Within r²SCAN, a neutral Ba vacancy in BaNi2Si2 [Cmcm] (Ba-rich) is found to have a ΔEf of 3.6 eV. Within r²SCAN, RbIO3 (rubidium iodate) [Pmn21] is found to have an effective electron mass in the c direction of 0.42 m₀, an effective mass of electrons along the crystallographic a axis of 0.47 m₀ and a b-axis electron effective mass of 1.2 m₀.